1. rhombohedral CdHgSSe in R3m: Stillinger-Weber (force field) unit cell volume (hexagonal axes) 317.2 Å³, number of formula units Z 3
2. hexagonal Sc2NbB6 in P6/mmm: r²SCAN conventional cell volume (9 atoms) 86.58 Å³, volume per atom 9.620 Å³
3. hexagonal BaAu2 in P6/mmm: PBEsol unit cell volume 81.57 Å³, number of formula units Z 1
4. rhombohedral Fe7Ga3 in R-3m: r²SCAN volume of the conventional unit cell (hexagonal axes) 369.6 Å³, number of atoms in the cell 30
5. rock-salt HgSe in Fm-3m: PBEsol+D3(BJ) unit cell volume (8 atoms) 176.0 Å³, volume per atom 22.00 Å³
6. monoclinic DyBiSbAsSe6 in P2_1/m: r2SCAN+rVV10 cell volume 529.6 Å³, number of atoms in the cell 20, volume per atom 26.48 Å³
7. orthorhombic AlGe4 in Cmcm: r²SCAN unit cell volume (80 atoms) 1758 Å³
8. cubic Ta4Ni3PtSi4 in P-43m: mBEEF unit cell volume 182.6 Å³, number of formula units Z 1
9. monoclinic Pt6Mn5Ru in C2/m: r²SCAN (remark: not the ground state; doubtful) unit cell volume 359.1 Å³, number of atoms in the cell 24
10. tetragonal Na2ZnV2O7 in P-42_1m: r²SCAN unit cell volume (24 atoms) 344.4 Å³
11. NiAs-type MnAs: HSE06+D3 unit cell volume 71.16 Å³, number of atoms in the cell 4
12. KZrF5 in Immm: PET-MAD-S 1.6 (machine-learned potential) volume of the conventional unit cell (14 atoms) 281.2 Å³
13. orthorhombic VTiSi4 in Amm2: PBEsol conventional cell volume 160.6 Å³, number of atoms in the cell 12
14. L12 HfRh3: PET-OMAD-S (machine-learned potential) unit cell volume 58.87 Å³, number of atoms in the cell 4, volume per atom 14.72 Å³
15. NaOCN in Pmn21: r²SCAN volume of the unit cell (Z = 2) 107.8 Å³, volume per atom 13.48 Å³
16. tetragonal LiThNH2 in P4/mmm: r²SCAN conventional cell volume 51.30 Å³, number of atoms in the cell 5
17. monoclinic C4H5LiO2 in C2/c: r2SCAN+rVV10 unit cell volume (Z = 8) 873.6 Å³, volume per atom 9.100 Å³
18. tetragonal MgPdIn3 in I4mm: r2SCAN+rVV10 volume of the unit cell (Z = 2) 212.7 Å³
19. MgGaAlS3Te in P1: r²SCAN cell volume V (Z = 1) 172.8 Å³
20. tetragonal Na2PdH4 in I4/mmm: LDA cell volume V (14 atoms) 169.0 Å³
21. ordered Hf0.5Zr0.5O2 in P2_1/c: LDA conventional cell volume 147.4 Å³, number of atoms in the cell 12, volume per atom 12.28 Å³
22. cubic Li2ZnSi in F-43m: r²SCAN cell volume 216.1 Å³, number of atoms in the cell 16
23. monoclinic Ba7CrNb4V4O24 in C2: HSE06 unit cell volume (Z = 2) 1051 Å³
24. tetragonal SrCo4P3 in P4/mmm: PBEsol cell volume V 112.2 Å³, number of formula units Z 1
25. tetragonal PtLi2H2 in I4/mmm: PET-OMat-S (machine-learned potential) unit cell volume (10 atoms) 100.4 Å³
26. ferroelectric NaNO2: PBE unit cell volume (Z = 2) 111.9 Å³, volume per atom 13.98 Å³
27. monoclinic GeSi5 in P2_1/m: SevenNet-0 (machine-learned potential) volume of the unit cell 250.5 Å³, number of formula units Z 2
28. monoclinic Ni2Sb3Te in Pm: r²SCAN unit-cell volume 129.4 Å³, number of formula units Z 1
29. tetragonal TiTaNbRu3 in P4mm: MACE-MPA-0 (machine-learned potential) cell volume (6 atoms) 93.59 Å³
30. TiPdGe in F-43m: SevenNet-0+D3(BJ) (machine-learned potential) cell volume (12 atoms) 204.0 Å³
31. triclinic C28H24N2O4Se4 in P-1: rVV10 unit cell volume (62 atoms) 648.9 Å³
32. orthorhombic SrMn2O4 in Ama2: PBE+U cell volume 345.8 Å³, number of atoms in the cell 28